When CaAgSb [F-43m] is calculated with r²SCAN+D3(BJ), the unit cell volume (12 atoms) is 306.9 Å³.